Computed values

B2 AlIr (Pm-3m) by DFT-PBEsol → volume of the unit cell 26.75 Å³, number of atoms in the cell 2
cubic hafnium iridium germanide HfIrGe (No. 216) by DFT-PBE → volume of the unit cell 234.0 Å³, number of formula units Z 4
monoclinic lithium zinc oxide Li2ZnO2 (No. 14) by MACE-MPA-0 (machine-learned potential) → volume of the unit cell (Z = 4) 220.0 Å³
tetragonal samarium copper phosphide SmCuP2 (No. 139) by DFT-r2SCAN → volume of the unit cell 281.6 Å³, number of formula units Z 4